First-principles data

VLa3PbO8 (Cmcm), evaluated at temperature T = 600 K; DFT (r2SCAN); grain-interior phonon thermal conductivity parallel to a at 100 nm grain size: 1.6 W/(m K); intragrain lattice thermal conductivity along b for a grain size of 100 nm: 0.79 W/(m K); intragrain lattice thermal conductivity along c for a grain size of 100 nm: 1.5 W/(m K)
Cd2P2Se6 (cadmium phosphorus triselenide) (R-3), evaluated at temperature T = 300 K; r2SCAN+rVV10; grain-interior phonon thermal conductivity parallel to a at 100 nm grain size: 1.3 W/(m K); intragrain lattice thermal conductivity along b for a grain size of 100 nm: 1.3 W/(m K); intragrain lattice thermal conductivity along c for a grain size of 100 nm: 0.33 W/(m K)
RuScSbO6 (P42nm), evaluated at temperature T = 600 K; DFT (r2SCAN); grain-interior phonon thermal conductivity parallel to a at 100 nm grain size: 6.7 W/(m K); intragrain lattice thermal conductivity along b for a grain size of 100 nm: 6.7 W/(m K); intragrain lattice thermal conductivity along c for a grain size of 100 nm: 7.5 W/(m K)
BeZnSe2 (P3m1), evaluated at temperature T = 600 K; DFT (r2SCAN); grain-interior phonon thermal conductivity parallel to a at 100 nm grain size: 6.5 W/(m K); intragrain lattice thermal conductivity along b for a grain size of 100 nm: 6.5 W/(m K); intragrain lattice thermal conductivity along c for a grain size of 100 nm: 4.2 W/(m K)
ZnLaPO (P4/nmm), evaluated at temperature T = 600 K; DFT (r2SCAN); grain-interior phonon thermal conductivity parallel to a at 100 nm grain size: 4.0 W/(m K); intragrain lattice thermal conductivity along b for a grain size of 100 nm: 4.0 W/(m K); intragrain lattice thermal conductivity along c for a grain size of 100 nm: 1.1 W/(m K)
CrP2O8 (C2/c), evaluated at temperature T = 600 K; DFT (r2SCAN); grain-interior phonon thermal conductivity parallel to a at 100 nm grain size: 3.8 W/(m K); intragrain lattice thermal conductivity along b for a grain size of 100 nm: 2.7 W/(m K); intragrain lattice thermal conductivity along c for a grain size of 100 nm: 1.8 W/(m K)
Ag5LaBa2S6 (C2/m), evaluated at temperature T = 300 K; DFT (r2SCAN); grain-interior phonon thermal conductivity parallel to a at 100 nm grain size: 0.48 W/(m K); intragrain lattice thermal conductivity along b for a grain size of 100 nm: 0.70 W/(m K); intragrain lattice thermal conductivity along c for a grain size of 100 nm: 0.48 W/(m K)
MnMg2O4 (P4122), evaluated at temperature T = 300 K; r2SCAN+U; grain-interior phonon thermal conductivity parallel to a at 100 nm grain size: 11 W/(m K); intragrain lattice thermal conductivity along b for a grain size of 100 nm: 11 W/(m K); intragrain lattice thermal conductivity along c for a grain size of 100 nm: 12 W/(m K)
K4CdCl6 (tetrapotassium cadmium hexachloride) (R-3c), evaluated at temperature T = 300 K; r2SCAN+rVV10; grain-interior phonon thermal conductivity parallel to a at 100 nm grain size: 0.55 W/(m K); intragrain lattice thermal conductivity along b for a grain size of 100 nm: 0.55 W/(m K); intragrain lattice thermal conductivity along c for a grain size of 100 nm: 0.77 W/(m K)
HfSeS (P3m1), at 300 K; r2SCAN+rVV10; grain-interior phonon thermal conductivity parallel to a at 100 nm grain size: 7.6 W/(m K); intragrain lattice thermal conductivity along b for a grain size of 100 nm: 7.6 W/(m K); intragrain lattice thermal conductivity along c for a grain size of 100 nm: 0.97 W/(m K)
CrMg2N3 (Cmc21), evaluated at temperature T = 300 K; DFT (r2SCAN); grain-interior phonon thermal conductivity parallel to a at 100 nm grain size: 12 W/(m K); intragrain lattice thermal conductivity along b for a grain size of 100 nm: 14 W/(m K); intragrain lattice thermal conductivity along c for a grain size of 100 nm: 18 W/(m K)
Al2Ba3As4 (Pnma), evaluated at temperature T = 600 K; r2SCAN+rVV10; grain-interior phonon thermal conductivity parallel to a at 100 nm grain size: 0.50 W/(m K); intragrain lattice thermal conductivity along b for a grain size of 100 nm: 0.66 W/(m K); intragrain lattice thermal conductivity along c for a grain size of 100 nm: 0.55 W/(m K)
AlCdSbSe (R3m), evaluated at temperature T = 300 K; r2SCAN+rVV10; grain-interior phonon thermal conductivity parallel to a at 100 nm grain size: 5.0 W/(m K); intragrain lattice thermal conductivity along b for a grain size of 100 nm: 5.0 W/(m K); intragrain lattice thermal conductivity along c for a grain size of 100 nm: 3.5 W/(m K)
CrInSe3 (Pnma), evaluated at temperature T = 300 K; r2SCAN+rVV10; grain-interior phonon thermal conductivity parallel to a at 100 nm grain size: 1.3 W/(m K); intragrain lattice thermal conductivity along b for a grain size of 100 nm: 7.0 W/(m K); intragrain lattice thermal conductivity along c for a grain size of 100 nm: 1.4 W/(m K)
SnScAgSe4 (Imma), evaluated at temperature T = 300 K; r2SCAN+rVV10; grain-interior phonon thermal conductivity parallel to a at 100 nm grain size: 1.4 W/(m K); intragrain lattice thermal conductivity along b for a grain size of 100 nm: 1.2 W/(m K); intragrain lattice thermal conductivity along c for a grain size of 100 nm: 1.0 W/(m K)
paramontroseite vanadium(IV) oxide, evaluated at temperature T = 600 K; r2SCAN+U; grain-interior phonon thermal conductivity parallel to a at 100 nm grain size: 4.0 W/(m K); intragrain lattice thermal conductivity along b for a grain size of 100 nm: 7.0 W/(m K); intragrain lattice thermal conductivity along c for a grain size of 100 nm: 2.5 W/(m K)
Pr3AsS5Cl2 (Cc), evaluated at temperature T = 300 K; DFT (r2SCAN); grain-interior phonon thermal conductivity parallel to a at 100 nm grain size: 0.67 W/(m K); intragrain lattice thermal conductivity along b for a grain size of 100 nm: 0.79 W/(m K); intragrain lattice thermal conductivity along c for a grain size of 100 nm: 1.0 W/(m K)
MnSeS (R3m), evaluated at temperature T = 300 K; r2SCAN+rVV10; grain-interior phonon thermal conductivity parallel to a at 100 nm grain size: 20 W/(m K); intragrain lattice thermal conductivity along b for a grain size of 100 nm: 20 W/(m K); intragrain lattice thermal conductivity along c for a grain size of 100 nm: 1.1 W/(m K)
Fe3Al2Si3 (P-1), at 300 K; DFT (r2SCAN); grain-interior phonon thermal conductivity parallel to a at 100 nm grain size: 7.0 W/(m K); intragrain lattice thermal conductivity along b for a grain size of 100 nm: 7.6 W/(m K); intragrain lattice thermal conductivity along c for a grain size of 100 nm: 6.7 W/(m K)
ZnAl2TeSe3 (P1), at 300 K; r2SCAN+rVV10; grain-interior phonon thermal conductivity parallel to a at 100 nm grain size: 3.9 W/(m K); intragrain lattice thermal conductivity along b for a grain size of 100 nm: 3.9 W/(m K); intragrain lattice thermal conductivity along c for a grain size of 100 nm: 4.5 W/(m K)
BaGeOF4 (Pbcm), evaluated at temperature T = 600 K; DFT (r2SCAN); grain-interior phonon thermal conductivity parallel to a at 100 nm grain size: 0.80 W/(m K); intragrain lattice thermal conductivity along b for a grain size of 100 nm: 1.1 W/(m K); intragrain lattice thermal conductivity along c for a grain size of 100 nm: 2.0 W/(m K)
Ga2CuAgO4 (P-6m2), evaluated at temperature T = 300 K; DFT (r2SCAN); grain-interior phonon thermal conductivity parallel to a at 100 nm grain size: 13 W/(m K); intragrain lattice thermal conductivity along b for a grain size of 100 nm: 13 W/(m K); intragrain lattice thermal conductivity along c for a grain size of 100 nm: 13 W/(m K)
Y3WO9B (P63), evaluated at temperature T = 300 K; DFT (r2SCAN); grain-interior phonon thermal conductivity parallel to a at 100 nm grain size: 1.7 W/(m K); intragrain lattice thermal conductivity along b for a grain size of 100 nm: 1.7 W/(m K); intragrain lattice thermal conductivity along c for a grain size of 100 nm: 2.6 W/(m K)
SrCaCoP2O8 (P-1), evaluated at temperature T = 600 K; r2SCAN+U; grain-interior phonon thermal conductivity parallel to a at 100 nm grain size: 1.2 W/(m K); intragrain lattice thermal conductivity along b for a grain size of 100 nm: 1.3 W/(m K); intragrain lattice thermal conductivity along c for a grain size of 100 nm: 1.2 W/(m K)
ScTlSe2 (R-3m), evaluated at temperature T = 300 K; r2SCAN+rVV10; grain-interior phonon thermal conductivity parallel to a at 100 nm grain size: 1.6 W/(m K); intragrain lattice thermal conductivity along b for a grain size of 100 nm: 1.6 W/(m K); intragrain lattice thermal conductivity along c for a grain size of 100 nm: 0.78 W/(m K)
NiPSe3 (nickel phosphorus triselenide) (C2/m), evaluated at temperature T = 600 K; r2SCAN+rVV10; grain-interior phonon thermal conductivity parallel to a at 100 nm grain size: 3.9 W/(m K); intragrain lattice thermal conductivity along b for a grain size of 100 nm: 3.6 W/(m K); intragrain lattice thermal conductivity along c for a grain size of 100 nm: 0.76 W/(m K)
MnLa4Si3O13 (P63), evaluated at temperature T = 600 K; r2SCAN+U; grain-interior phonon thermal conductivity parallel to a at 100 nm grain size: 1.2 W/(m K); intragrain lattice thermal conductivity along b for a grain size of 100 nm: 1.2 W/(m K); intragrain lattice thermal conductivity along c for a grain size of 100 nm: 1.3 W/(m K)
Li2FeSiO4 (lithium iron orthosilicate) (Pmn21), evaluated at temperature T = 300 K; r2SCAN+U; grain-interior phonon thermal conductivity parallel to a at 100 nm grain size: 8.8 W/(m K); intragrain lattice thermal conductivity along b for a grain size of 100 nm: 3.9 W/(m K); intragrain lattice thermal conductivity along c for a grain size of 100 nm: 4.9 W/(m K)
Sr6TeSe2S3 (C2/m), evaluated at temperature T = 300 K; r2SCAN+rVV10; grain-interior phonon thermal conductivity parallel to a at 100 nm grain size: 2.8 W/(m K); intragrain lattice thermal conductivity along b for a grain size of 100 nm: 3.4 W/(m K); intragrain lattice thermal conductivity along c for a grain size of 100 nm: 3.0 W/(m K)
CaZnSiO4·H2O (Cc), evaluated at temperature T = 300 K; DFT (r2SCAN); grain-interior phonon thermal conductivity parallel to a at 100 nm grain size: 3.3 W/(m K); intragrain lattice thermal conductivity along b for a grain size of 100 nm: 2.3 W/(m K); intragrain lattice thermal conductivity along c for a grain size of 100 nm: 3.6 W/(m K)
IrAuS2 (R-3m), evaluated at temperature T = 600 K; DFT (r2SCAN); grain-interior phonon thermal conductivity parallel to a at 100 nm grain size: 9.3 W/(m K); intragrain lattice thermal conductivity along b for a grain size of 100 nm: 9.3 W/(m K); intragrain lattice thermal conductivity along c for a grain size of 100 nm: 8.4 W/(m K)
CaSr3O4 (Cmmm), evaluated at temperature T = 300 K; DFT (r2SCAN); grain-interior phonon thermal conductivity parallel to a at 100 nm grain size: 4.0 W/(m K); intragrain lattice thermal conductivity along b for a grain size of 100 nm: 3.7 W/(m K); intragrain lattice thermal conductivity along c for a grain size of 100 nm: 4.5 W/(m K)